formula	system	theory	N(E) within ~0.2 eV of E_F [states/eV per atom]
C49 hafnium digermanide	uniaxial strain ε = -1% along [001]	r2SCAN+SOC	0.270